DFT results

* CoAlSn (Pnma): PET-OMat-S (machine-learned potential) volume of the conventional unit cell (12 atoms) 202.2 Å³
* BaCa2LaNi (P4/mmm): CHGNet 0.3.0 (machine-learned potential) cell volume V (Z = 1) 188.5 Å³
* CaMgGe (P4/nmm): r2SCAN volume of the unit cell 141.5 Å³, number of formula units Z 2
* RbY₂TlS₄ (P6̄m2): HSE06 unit cell volume 214.2 Å³, number of atoms in the cell 8
* KAuGe2 (P4/mmm): SevenNet-0 (machine-learned potential) unit cell volume 162.0 Å³, number of formula units Z 1
* PbHgSnS3 (P3m1): r2SCAN unit cell volume 143.8 Å³, number of atoms in the cell 6, volume per atom 23.96 Å³
* RbLiTiF₆ (P312): LAK unit cell volume (Z = 1) 140.6 Å³
* InP₃ (R3̄m): r²SCAN+rVV10 volume of the conventional unit cell (hexagonal axes) 481.0 Å³, number of atoms in the cell 24
* FrCuF3 (C2/c): r2SCAN unit cell volume 1076 Å³, number of atoms in the cell 60
* TiTe₂ (Fd3̄m): HSE06 unit cell volume 1343 Å³, number of formula units Z 16, volume per atom 27.99 Å³
* Ti₂V₄MoWSi₄ (Cm): PBEsol cell volume V 328.4 Å³, number of formula units Z 2
* AgErS2 (R-3m): HSEsol conventional cell volume (hexagonal axes) 245.0 Å³, number of atoms in the cell 12